- Co$_5$ZnAl$_4$ (P4/mmm, No. 123): r2SCAN conventional cell volume 114.3 Å³, number of formula units Z 1
- ScHfPd4Pt2 (P-4m2): PBEsol conventional cell volume (8 atoms) 123.5 Å³